Calculated properties

NiAl(111) [Pm-3m]/Mg4Nb2O9(0001) [P-3c1] was studied in r2SCAN+rVV10, where its minimum interfacial distance equals 1.95 angstrom and its interface dipole potential equals 2.52 eV. MoP(0001) [P-6m2]/Mg2GeO4(111) [Fd-3m] was studied in r2SCAN+rVV10, where its minimum interfacial distance equals 1.93 angstrom and its interface dipole potential equals -2.63 eV. Within r2SCAN+rVV10, YOF(0001) [R-3m]/SiO2(101) [P41212] is found to have a minimum interfacial distance of 1.60 angstrom and an interface dipole potential of -2.79 eV. HfSi(210) [Pnma]/ZrO2(100) [Pca21] was studied in r2SCAN+rVV10, where its minimum interfacial distance equals 2.05 angstrom and its interface dipole potential equals -0.339 eV.